Calculated properties

HSE06 + spin-orbit coupling run on InAs0.625Sb0.375/In0.875Al0.125As0.25Sb0.75 on InP0.3125Sb0.6875(001) (remark: a layer has next to no gap) finished: conduction band lineup (In0.875Al0.125As0.25Sb0.75 measured from InAs0.625Sb0.375) = 0.416 eV, valence band lineup (InAs0.625Sb0.375 measured from In0.875Al0.125As0.25Sb0.75) = -0.118 eV, theoretical bandgap of InAs0.625Sb0.375 = -0.086 eV, theoretical bandgap of In0.875Al0.125As0.25Sb0.75 = 0.212 eV
HSE06 + spin-orbit coupling run on Ge/Si0.1875Ge0.75Sn0.0625 heterojunction grown on Ge(001) finished: conduction band lineup (Si0.1875Ge0.75Sn0.0625 measured from Ge) = 0.037 eV, valence band lineup (Ge measured from Si0.1875Ge0.75Sn0.0625) = 0.062 eV, theoretical bandgap of Ge = 0.716 eV, theoretical bandgap of Si0.1875Ge0.75Sn0.0625 = 0.815 eV
a dielectric-dependent hybrid + spin-orbit coupling run on K0.5Na0.5NbO3/KTaO3 heterojunction grown on KTaO3(001) (remark: this method failed a lab check: barrier for electrons) finished: conduction band lineup (KTaO3 measured from K0.5Na0.5NbO3) = 0.577 eV
HSE06 + spin-orbit coupling run on AlGaP (93.75% Al)/AlGaP (31.25% Al) heterojunction grown on In0.0625Al0.9375P(001) finished: conduction band lineup (Al0.3125Ga0.6875P measured from Al0.9375Ga0.0625P) = 0.340 eV, valence band lineup (Al0.9375Ga0.0625P measured from Al0.3125Ga0.6875P) = -0.399 eV, theoretical bandgap of Al0.9375Ga0.0625P = 2.198 eV, theoretical bandgap of Al0.3125Ga0.6875P = 2.138 eV
HSE06 + spin-orbit coupling run on CdSe/Zn0.1875Cd0.8125Se0.375Te0.625 heterojunction grown on Zn0.125Cd0.875Se(001) finished: conduction band lineup (Zn0.1875Cd0.8125Se0.375Te0.625 measured from CdSe) = 0.449 eV, valence band lineup (CdSe measured from Zn0.1875Cd0.8125Se0.375Te0.625) = -0.713 eV, theoretical bandgap of CdSe = 1.37 eV, theoretical bandgap of Zn0.1875Cd0.8125Se0.375Te0.625 = 1.11 eV
HSE06 + spin-orbit coupling run on Ge/SiGe (53.125% Ge) heterojunction grown on Ge(001) finished: conduction band lineup (Si0.46875Ge0.53125 measured from Ge) = -0.305 eV, valence band lineup (Ge measured from Si0.46875Ge0.53125) = 0.270 eV, theoretical bandgap of Ge = 0.716 eV, theoretical bandgap of Si0.46875Ge0.53125 = 0.681 eV
HSE06 + spin-orbit coupling run on In0.375Ga0.625As0.4375P0.5625/In0.0625Al0.9375As0.5625P0.4375 on GaAs(001) finished: conduction band lineup (In0.0625Al0.9375As0.5625P0.4375 measured from In0.375Ga0.625As0.4375P0.5625) = -0.0210 eV, valence band lineup (In0.375Ga0.625As0.4375P0.5625 measured from In0.0625Al0.9375As0.5625P0.4375) = 0.495 eV, theoretical bandgap of In0.375Ga0.625As0.4375P0.5625 = 1.48 eV, theoretical bandgap of In0.0625Al0.9375As0.5625P0.4375 = 1.95 eV
HSE06 + spin-orbit coupling run on HgZnS (68.75% Hg)/HgZnSe (6.25% Hg) heterojunction grown on GaAs(001) finished: conduction band lineup (Hg0.0625Zn0.9375Se measured from Hg0.6875Zn0.3125S) = 1.16 eV, valence band lineup (Hg0.6875Zn0.3125S measured from Hg0.0625Zn0.9375Se) = -0.122 eV, theoretical bandgap of Hg0.6875Zn0.3125S = 1.04 eV, theoretical bandgap of Hg0.0625Zn0.9375Se = 2.07 eV
a dielectric-dependent hybrid + spin-orbit coupling run on K0.5Na0.5Nb0.5Sb0.5O3/CaSnO3 heterojunction grown on BiAl0.25Sc0.75O3(001) (remark: this method failed a lab check: barrier for electrons) finished: conduction band lineup (CaSnO3 measured from K0.5Na0.5Nb0.5Sb0.5O3) = -0.156 eV
HSE06 + spin-orbit coupling run on In0.0625Ga0.9375As0.6875P0.3125/GaAsSb (25% Sb) heterojunction grown on GaAs(001) finished: conduction band lineup (GaAs0.75Sb0.25 measured from In0.0625Ga0.9375As0.6875P0.3125) = -0.060 eV, valence band lineup (In0.0625Ga0.9375As0.6875P0.3125 measured from GaAs0.75Sb0.25) = -0.473 eV, theoretical bandgap of In0.0625Ga0.9375As0.6875P0.3125 = 1.474 eV, theoretical bandgap of GaAs0.75Sb0.25 = 0.941 eV
HSE06 + spin-orbit coupling run on In0.375Al0.5Ga0.125N/GaN heterojunction grown on GaN(10−10) finished: conduction band lineup (GaN measured from In0.375Al0.5Ga0.125N) = 0.490 eV, theoretical bandgap of GaN = 3.222 eV
a dielectric-dependent hybrid + spin-orbit coupling run on YAlO3/PbGeO3 heterojunction grown on La0.5Y0.5AlO3(001) (remark: this method failed a lab check: barrier for electrons) finished: conduction band lineup (PbGeO3 measured from YAlO3) = -5.475 eV
HSE06 + spin-orbit coupling run on InAs/AlGaSb (37.5% Al) heterojunction grown on Al0.375Ga0.625Sb(001) finished: conduction band lineup (Al0.375Ga0.625Sb measured from InAs) = 1.20 eV, valence band lineup (InAs measured from Al0.375Ga0.625Sb) = -0.383 eV, theoretical bandgap of InAs = 0.232 eV, theoretical bandgap of Al0.375Ga0.625Sb = 1.05 eV
HSE06 + spin-orbit coupling run on In0.1875Al0.0625Ga0.75P0.0625Sb0.9375/InAsSb (25% Sb) heterojunction grown on InAs(001) finished: conduction band lineup (InAs0.75Sb0.25 measured from In0.1875Al0.0625Ga0.75P0.0625Sb0.9375) = -0.781 eV, valence band lineup (In0.1875Al0.0625Ga0.75P0.0625Sb0.9375 measured from InAs0.75Sb0.25) = 0.293 eV, theoretical bandgap of In0.1875Al0.0625Ga0.75P0.0625Sb0.9375 = 0.551 eV, theoretical bandgap of InAs0.75Sb0.25 = 0.0625 eV
HSE06 + spin-orbit coupling run on SiGe (21.875% Ge)/SiGe (68.75% Ge) heterojunction grown on Si0.3125Ge0.6875(001) finished: conduction band lineup (Si0.3125Ge0.6875 measured from Si0.78125Ge0.21875) = 0.445 eV, valence band lineup (Si0.78125Ge0.21875 measured from Si0.3125Ge0.6875) = -0.259 eV, theoretical bandgap of Si0.78125Ge0.21875 = 0.746 eV, theoretical bandgap of Si0.3125Ge0.6875 = 0.931 eV
HSE06 + spin-orbit coupling run on Al0.5Ga0.5As0.4375Sb0.5625/Al0.375Ga0.625As0.625Sb0.375 heterojunction grown on InP(110) finished: conduction band lineup (Al0.375Ga0.625As0.625Sb0.375 measured from Al0.5Ga0.5As0.4375Sb0.5625) = -0.308 eV, valence band lineup (Al0.5Ga0.5As0.4375Sb0.5625 measured from Al0.375Ga0.625As0.625Sb0.375) = 0.101 eV, theoretical bandgap of Al0.5Ga0.5As0.4375Sb0.5625 = 1.381 eV, theoretical bandgap of Al0.375Ga0.625As0.625Sb0.375 = 1.174 eV